{"formula": "Cs4(O2)6Br", "sg": "Im-3, #204", "xc": "DFT-r2SCAN", "me* (DOS) [m0]": 2.8, "Nc at 300 K [cm^-3]": 1.2e+20, "separation between the lowest conduction band and the next one of the same spin [eV]": 0.01, "energy offset to the CBM of the other spin channel [eV]": 0.62, "effective mass (holes) [m0]": 2.7, "hole DOS effective mass [m0]": 2.9}
{"formula": "MgCN2", "sg": "Pnma, #62", "xc": "DFT-r2SCAN", "me* (DOS) [m0]": 3.2, "Nc at 300 K [cm^-3]": 1.5e+20, "energy of the next conduction band above the lowest one [eV]": 0.00, "effective mass (holes) [m0]": 2.3, "hole DOS effective mass [m0]": 9.1, "NV (300 K) [cm^-3]": 6.9e+20}
{"formula": "Rb2Th(AsO4)2", "sg": "P2_1/c, #14", "xc": "DFT-r2SCAN", "me* (DOS) [m0]": 0.54, "Nc at 300 K [cm^-3]": 1e+19, "energy of the next conduction band above the lowest one [eV]": 0.59, "effective mass (holes) [m0]": 23, "hole DOS effective mass [m0]": 18, "NV (300 K) [cm^-3]": 1.9e+21}
{"formula": "Hf2Pt2AlBi", "sg": "I-42d, #122", "xc": "DFT-r2SCAN", "me* (DOS) [m0]": 0.70, "Nc at 300 K [cm^-3]": 1.5e+19, "energy of the next conduction band above the lowest one [eV]": 0.47, "effective mass (holes) [m0]": 0.98, "hole DOS effective mass [m0]": 3.3, "NV (300 K) [cm^-3]": 1.5e+20}
{"formula": "TlCd3(CO3)4", "sg": "R32, #155", "xc": "DFT-r2SCAN", "me* (DOS) [m0]": 7.8, "Nc at 300 K [cm^-3]": 5.4e+20, "separation between the lowest conduction band and the next one of the same spin [eV]": 3.17, "effective mass (holes) [m0]": 3.9, "hole DOS effective mass [m0]": 9.7, "NV (300 K) [cm^-3]": 7.6e+20}
{"formula": "K4ReO5", "sg": "I4, #79", "xc": "DFT-r2SCAN", "me* (DOS) [m0]": 11, "Nc at 300 K [cm^-3]": 9.7e+20, "separation between the lowest conduction band and the next one of the same spin [eV]": 0.00, "energy offset to the CBM of the other spin channel [eV]": 0.23, "effective mass (holes) [m0]": 18, "hole DOS effective mass [m0]": 7.8}
{"formula": "Na2Ba4Ru2O11", "sg": "Amm2, #38", "xc": "DFT-r2SCAN", "me* (DOS) [m0]": 5.3, "Nc at 300 K [cm^-3]": 3.1e+20, "separation between the lowest conduction band and the next one of the same spin [eV]": 0.60, "effective mass (holes) [m0]": 6.3, "hole DOS effective mass [m0]": 8.4, "NV (300 K) [cm^-3]": 6.1e+20}
{"formula": "C17H20N2", "sg": "P21", "xc": "r2SCAN+rVV10", "me* (DOS) [m0]": 15, "Nc at 300 K [cm^-3]": 1.5e+21, "energy of the next conduction band above the lowest one [eV]": 0.00, "effective mass (holes) [m0]": 20, "hole DOS effective mass [m0]": 10, "NV (300 K) [cm^-3]": 8.2e+20}
{"formula": "Rb2AgSnBr5", "sg": "Cmc21", "xc": "r2SCAN+rVV10", "me* (DOS) [m0]": 1.7, "Nc at 300 K [cm^-3]": 5.5e+19, "energy of the next conduction band above the lowest one [eV]": 0.06, "effective mass (holes) [m0]": 1.4, "hole DOS effective mass [m0]": 2.4, "NV (300 K) [cm^-3]": 9.2e+19}
{"formula": "MnF5", "sg": "Pbcm", "xc": "r2SCAN+U+rVV10", "me* (DOS) [m0]": 9.5, "Nc at 300 K [cm^-3]": 7.3e+20, "separation between the lowest conduction band and the next one of the same spin [eV]": 0.00, "energy offset to the CBM of the other spin channel [eV]": 2.05, "effective mass (holes) [m0]": 4.4, "hole DOS effective mass [m0]": 2.9}
{"formula": "CrTa2O5N", "sg": "P21", "xc": "r2SCAN+U", "me* (DOS) [m0]": 1.9, "Nc at 300 K [cm^-3]": 6.4e+19, "separation between the lowest conduction band and the next one of the same spin [eV]": 0.48, "effective mass (holes) [m0]": 4.2, "hole DOS effective mass [m0]": 7.5, "NV (300 K) [cm^-3]": 5.2e+20}
{"formula": "CoICl", "sg": "Pna2_1, #33", "xc": "r2SCAN+U+rVV10", "me* (DOS) [m0]": 6.3, "Nc at 300 K [cm^-3]": 3.9e+20, "separation between the lowest conduction band and the next one of the same spin [eV]": 0.00, "effective mass (holes) [m0]": 2.9, "hole DOS effective mass [m0]": 3.6, "NV (300 K) [cm^-3]": 1.7e+20}
{"formula": "LiPdF3", "sg": "Immm", "xc": "DFT-r2SCAN", "me* (DOS) [m0]": 2.5, "Nc at 300 K [cm^-3]": 9.8e+19, "energy of the next conduction band above the lowest one [eV]": 0.53, "effective mass (holes) [m0]": 1.1, "hole DOS effective mass [m0]": 5.7, "NV (300 K) [cm^-3]": 3.4e+20}
{"formula": "K2TlInCl4", "sg": "P2/m, #10", "xc": "r2SCAN+rVV10", "me* (DOS) [m0]": 0.50, "Nc at 300 K [cm^-3]": 8.9e+18, "energy of the next conduction band above the lowest one [eV]": 0.26, "effective mass (holes) [m0]": 6.7, "hole DOS effective mass [m0]": 9.2, "NV (300 K) [cm^-3]": 7e+20}
{"formula": "C10H12Br2O2", "sg": "P-1, #2", "xc": "r2SCAN+rVV10", "me* (DOS) [m0]": 5.3, "Nc at 300 K [cm^-3]": 3e+20, "energy of the next conduction band above the lowest one [eV]": 0.02, "effective mass (holes) [m0]": 3.6, "hole DOS effective mass [m0]": 3.2, "NV (300 K) [cm^-3]": 1.4e+20}
{"formula": "Li7AsN4", "sg": "P4_2/nmc, #137", "xc": "DFT-r2SCAN", "me* (DOS) [m0]": 0.53, "Nc at 300 K [cm^-3]": 9.8e+18, "energy of the next conduction band above the lowest one [eV]": 0.15, "effective mass (holes) [m0]": 1.8, "hole DOS effective mass [m0]": 2.0, "NV (300 K) [cm^-3]": 7.2e+19}
{"formula": "RbK2Rh3F12", "sg": "R-3m", "xc": "DFT-r2SCAN", "me* (DOS) [m0]": 14, "Nc at 300 K [cm^-3]": 1.3e+21, "energy of the next conduction band above the lowest one [eV]": 0.00, "effective mass (holes) [m0]": 14, "hole DOS effective mass [m0]": 12, "NV (300 K) [cm^-3]": 1e+21}
{"formula": "spinel Rb2Hg(CN)4", "xc": "r2SCAN+rVV10", "me* (DOS) [m0]": 13, "Nc at 300 K [cm^-3]": 1.1e+21, "energy of the next conduction band above the lowest one [eV]": 0.00, "effective mass (holes) [m0]": 22, "hole DOS effective mass [m0]": 24, "NV (300 K) [cm^-3]": 2.9e+21}
{"formula": "Al2SeO6", "sg": "Pnnm", "xc": "DFT-r2SCAN", "me* (DOS) [m0]": 0.71, "Nc at 300 K [cm^-3]": 1.5e+19, "energy of the next conduction band above the lowest one [eV]": 0.14, "effective mass (holes) [m0]": 1.8, "hole DOS effective mass [m0]": 2.1, "NV (300 K) [cm^-3]": 7.5e+19}
{"formula": "Pb(OH)Br", "sg": "Pnma", "xc": "DFT-r2SCAN", "me* (DOS) [m0]": 1.6, "Nc at 300 K [cm^-3]": 5.2e+19, "energy of the next conduction band above the lowest one [eV]": 0.03, "effective mass (holes) [m0]": 1.5, "hole DOS effective mass [m0]": 3.1, "NV (300 K) [cm^-3]": 1.4e+20}
{"formula": "CsNa2CuO2", "sg": "I4/mmm, #139", "xc": "DFT-r2SCAN", "me* (DOS) [m0]": 1.0, "Nc at 300 K [cm^-3]": 2.7e+19, "energy of the next conduction band above the lowest one [eV]": 0.80, "effective mass (holes) [m0]": 3.5, "hole DOS effective mass [m0]": 13, "NV (300 K) [cm^-3]": 1.2e+21}
{"formula": "KMgAlF6", "sg": "Imma, #74", "xc": "DFT-r2SCAN", "me* (DOS) [m0]": 0.58, "Nc at 300 K [cm^-3]": 1.1e+19, "energy of the next conduction band above the lowest one [eV]": 2.90, "effective mass (holes) [m0]": 6.9, "hole DOS effective mass [m0]": 12, "NV (300 K) [cm^-3]": 1.1e+21}
{"formula": "C7H6MnN4O2", "sg": "P2_1/c, #14", "xc": "r2SCAN+rVV10", "me* (DOS) [m0]": 3.5, "Nc at 300 K [cm^-3]": 1.6e+20, "separation between the lowest conduction band and the next one of the same spin [eV]": 0.06, "effective mass (holes) [m0]": 3.3, "hole DOS effective mass [m0]": 4.4, "NV (300 K) [cm^-3]": 2.3e+20}
{"formula": "C7H6Cl4N2O2", "sg": "Cc", "xc": "r2SCAN+rVV10", "me* (DOS) [m0]": 6.4, "Nc at 300 K [cm^-3]": 4.1e+20, "energy of the next conduction band above the lowest one [eV]": 0.00, "effective mass (holes) [m0]": 10, "hole DOS effective mass [m0]": 9.1, "NV (300 K) [cm^-3]": 6.9e+20}
{"formula": "PdTcF6", "sg": "R-3", "xc": "DFT-r2SCAN", "me* (DOS) [m0]": 11, "Nc at 300 K [cm^-3]": 9.6e+20, "separation between the lowest conduction band and the next one of the same spin [eV]": 0.00, "energy offset to the CBM of the other spin channel [eV]": 0.83, "effective mass (holes) [m0]": 9.1, "hole DOS effective mass [m0]": 6.6}
{"formula": "SrCa4O5", "sg": "C2/m, #12", "xc": "DFT-r2SCAN", "me* (DOS) [m0]": 1.2, "Nc at 300 K [cm^-3]": 3.5e+19, "energy of the next conduction band above the lowest one [eV]": 1.54, "effective mass (holes) [m0]": 1.5, "hole DOS effective mass [m0]": 3.4, "NV (300 K) [cm^-3]": 1.6e+20}
{"formula": "Rb3TbY2Te6", "sg": "C2/m, #12", "xc": "r2SCAN+rVV10", "me* (DOS) [m0]": 1.4, "Nc at 300 K [cm^-3]": 4e+19, "energy of the next conduction band above the lowest one [eV]": 0.22, "effective mass (holes) [m0]": 0.54, "hole DOS effective mass [m0]": 1.1, "NV (300 K) [cm^-3]": 2.8e+19}
{"formula": "Ca2MnF6", "sg": "P4_2/mnm, #136", "xc": "r2SCAN+U", "me* (DOS) [m0]": 0.37, "Nc at 300 K [cm^-3]": 5.6e+18, "separation between the lowest conduction band and the next one of the same spin [eV]": 1.23, "energy offset to the CBM of the other spin channel [eV]": 0.34, "effective mass (holes) [m0]": 7.1, "hole DOS effective mass [m0]": 12}
{"formula": "CsKTlBi", "sg": "F-43m, #216", "xc": "r2SCAN+rVV10", "me* (DOS) [m0]": 0.97, "Nc at 300 K [cm^-3]": 2.4e+19, "energy of the next conduction band above the lowest one [eV]": 1.07, "effective mass (holes) [m0]": 0.36, "hole DOS effective mass [m0]": 1.1, "NV (300 K) [cm^-3]": 3e+19}
{"formula": "MgZnS2", "sg": "P-4m2", "xc": "DFT-r2SCAN", "me* (DOS) [m0]": 0.24, "Nc at 300 K [cm^-3]": 3e+18, "energy of the next conduction band above the lowest one [eV]": 0.67, "effective mass (holes) [m0]": 1.1, "hole DOS effective mass [m0]": 3.3, "NV (300 K) [cm^-3]": 1.5e+20}
{"formula": "C6H9FO4", "sg": "P2_12_12_1, #19", "xc": "r2SCAN+rVV10", "me* (DOS) [m0]": 9.9, "Nc at 300 K [cm^-3]": 7.8e+20, "energy of the next conduction band above the lowest one [eV]": 0.00, "effective mass (holes) [m0]": 9.2, "hole DOS effective mass [m0]": 7.3, "NV (300 K) [cm^-3]": 5e+20}
{"formula": "K6(SeO5)(SeO4)", "sg": "P41212", "xc": "DFT-r2SCAN", "me* (DOS) [m0]": 0.60, "Nc at 300 K [cm^-3]": 1.2e+19, "energy of the next conduction band above the lowest one [eV]": 0.24, "hole DOS effective mass [m0]": 17, "NV (300 K) [cm^-3]": 1.7e+21, "energy spacing of the two uppermost valence bands [eV]": 0.00}